- Li5ReO6 (C2/m), Mg_Li, 4g site at (0, 0.32, 0), under growth conditions most favorable to the defect: r²SCAN with HSE06 band edges (remark: further charges may be stable; Its formation energy is below zero at every Fermi level, so either the crystal takes up this defect in bulk, or a competing phase that would limit it isn't listed) formation energy (charge +1, Fermi level at VBM) -3.13 eV, formation energy (charge 0, Fermi level at VBM) -0.46 eV
- fergusonite YNbO4 (C2/c), O_i, in the growth regime where the defect forms most readily: r²SCAN with HSE06 band edges formation energy (charge +2, Fermi level at VBM) 1.10 eV, formation energy (charge +1, Fermi level at VBM) 1.67 eV, formation energy (charge 0, Fermi level at VBM) 2.57 eV, formation energy (charge -1, Fermi level at VBM) 5.47 eV, formation energy (charge -2, Fermi level at VBM) 8.00 eV
- Ag10Si4O13 (P-1), P on Si's site, site 2i at 0.07 0.97 0.25, in equilibrium with the phases into which the crystal would decompose: r²SCAN with HSE06 band edges formation energy (charge +1, Fermi level at VBM) -0.53 eV, formation energy (charge 0, Fermi level at VBM) 1.05 eV
- Zn2As2O7 (C2/c), O_i, in the growth regime where the defect forms most readily: r²SCAN with HSE06 band edges (remark: further charges may be stable) formation energy (charge +2, Fermi level at VBM) 0.09 eV, formation energy (charge +1, Fermi level at VBM) 1.23 eV, formation energy (charge 0, Fermi level at VBM) 3.10 eV, formation energy (charge -1, Fermi level at VBM) 4.88 eV, formation energy (charge -2, Fermi level at VBM) 7.05 eV
- Na2Cu2ZrS4 (C2/m), Nb_Zr, in the growth regime where the defect forms most readily: r²SCAN with HSE06 band edges formation energy (charge +1, Fermi level at VBM) 0.42 eV, formation energy (charge 0, Fermi level at VBM) 0.65 eV, formation energy (charge -1, Fermi level at VBM) 1.60 eV
- Ga2GeSe (I-42d), F_Se, in the growth regime where the defect forms most readily: r²SCAN with HSE06 band edges (remark: further charges may be stable) formation energy (charge +1, Fermi level at VBM) 1.34 eV, formation energy (charge 0, Fermi level at VBM) 1.94 eV, formation energy (charge -1, Fermi level at VBM) 2.45 eV
- ScInSe2 (R3m), F_Se, 3a site, fractional coordinates 0, 0, 0.4, growth limit where the defect forms most readily: r²SCAN+rVV10 with HSE06 band edges (remark: further charges may be stable) formation energy (charge +1, Fermi level at VBM) 1.02 eV, formation energy (charge -1, Fermi level at VBM) 1.19 eV
- InSe3 (P1), N_Se, 1a site, fractional coordinates 0.98, 0.73, 0.35, growth limit where the defect forms most readily: r²SCAN+rVV10 with HSE06 band edges formation energy (charge +1, Fermi level at VBM) 2.57 eV, formation energy (charge 0, Fermi level at VBM) 2.97 eV, formation energy (charge -1, Fermi level at VBM) 3.65 eV
- ordered Mg0.125Zn0.875O (P3m1), F_O, 1a site, fractional coordinates 0, 0, 0.38, growth limit where the defect forms most readily: r²SCAN with HSE06 band edges formation energy (charge +1, Fermi level at VBM) -1.68 eV, formation energy (charge 0, Fermi level at VBM) 1.09 eV
- 3C-SiC, As_Si, in the growth regime where the defect forms most readily: r²SCAN with HSE06 band edges (remark: further charges may be stable) formation energy (charge +1, Fermi level at VBM) 0.05 eV, formation energy (charge 0, Fermi level at VBM) 2.24 eV
- CaFe2O4-type CaCo2O4, Y_Ca, in the growth regime where the defect forms most readily: r²SCAN with HSE06 band edges (remark: further charges may be stable) formation energy (charge +1, Fermi level at VBM) -1.20 eV
- 4H-Ge (P63/mmc), Si on Ge's site, site 4e at 0 0 0.09, in the growth that favours it most: r²SCAN with HSE06 band edges formation energy (charge 0, Fermi level at VBM) 0.04 eV
- Ca4As3 (Pbam), S on As's site, site 8i at 0.16 0.18 0.23, in the growth that favours it most: r²SCAN+rVV10 with HSE06 band edges (remark: further charges may be stable) formation energy (charge +1, Fermi level at VBM) -0.09 eV, formation energy (charge 0, Fermi level at VBM) 0.76 eV
- Ag2CdGeTe3Se (Cm), Sb_Ge, in the growth regime where the defect forms most readily: r²SCAN+rVV10 with HSE06 band edges formation energy (charge +1, Fermi level at VBM) 0.72 eV, formation energy (charge 0, Fermi level at VBM) 1.10 eV, formation energy (charge -1, Fermi level at VBM) 1.74 eV
- wurtzite AlN, Ag_i, in the growth regime where the defect forms most readily: r²SCAN with HSE06 band edges formation energy (charge +3, Fermi level at VBM) 4.85 eV, formation energy (charge +2, Fermi level at VBM) 4.97 eV, formation energy (charge +1, Fermi level at VBM) 6.18 eV, formation energy (charge 0, Fermi level at VBM) 10.55 eV, formation energy (charge -1, Fermi level at VBM) 15.43 eV, formation energy (charge -2, Fermi level at VBM) 21.39 eV
- SrCa2Te3 (Immm), Sr_Ca, in the growth regime where the defect forms most readily: r²SCAN+rVV10 with HSE06 band edges formation energy (charge 0, Fermi level at VBM) 0.05 eV
- La2Ti2SiO9 (C2/m), V_La, Wyckoff position 4i (0.11, 0, 0.69), at the chemical potential limit that most favours the defect: r²SCAN with HSE06 band edges formation energy (charge +2, Fermi level at VBM) 2.01 eV, formation energy (charge +1, Fermi level at VBM) 3.64 eV, formation energy (charge 0, Fermi level at VBM) 5.15 eV, formation energy (charge -1, Fermi level at VBM) 6.55 eV, formation energy (charge -2, Fermi level at VBM) 8.10 eV, formation energy (charge -3, Fermi level at VBM) 9.77 eV
- ordered MgTe0.5Se0.5 (P3m1), F_Te, in the growth regime where the defect forms most readily: r²SCAN+rVV10 with HSE06 band edges (remark: further charges may be stable) formation energy (charge +1, Fermi level at VBM) -0.65 eV, formation energy (charge -1, Fermi level at VBM) 4.08 eV
- Mg2OSe (Pmmn), Se_i, in the growth regime where the defect forms most readily: r²SCAN with HSE06 band edges formation energy (charge +2, Fermi level at VBM) 2.65 eV, formation energy (charge +1, Fermi level at VBM) 2.93 eV, formation energy (charge 0, Fermi level at VBM) 3.32 eV, formation energy (charge -1, Fermi level at VBM) 6.37 eV, formation energy (charge -2, Fermi level at VBM) 8.94 eV
- CsAgHfTe3 (P21/m), V_Te, 2e position (0.53, 0.25, 0.87), grown under conditions most conducive to this defect: r²SCAN+rVV10 with HSE06 band edges (remark: further charges may be stable) formation energy (charge +2, Fermi level at VBM) 1.22 eV
- Ca4SiN4 (P21/c), P_Si, in the growth regime where the defect forms most readily: r²SCAN with HSE06 band edges formation energy (charge +1, Fermi level at VBM) -1.93 eV
- KPt2S3 (R-3m), O on S's site, in the growth that favours it most: r²SCAN with HSE06 band edges formation energy (charge 0, Fermi level at VBM) 1.76 eV, formation energy (charge -1, Fermi level at VBM) 3.84 eV, formation energy (charge -2, Fermi level at VBM) 6.10 eV
- ScInTe3 (Cmc21), N_Te, 4a site, fractional coordinates 0, 0.4, 0.69, growth limit where the defect forms most readily: r²SCAN+rVV10 with HSE06 band edges formation energy (charge 0, Fermi level at VBM) 2.12 eV, formation energy (charge -1, Fermi level at VBM) 2.15 eV
- beta-MgSO4, H_i, in the growth regime where the defect forms most readily: r²SCAN with HSE06 band edges formation energy (charge +1, Fermi level at VBM) -2.01 eV, formation energy (charge 0, Fermi level at VBM) 3.31 eV, formation energy (charge -1, Fermi level at VBM) 7.79 eV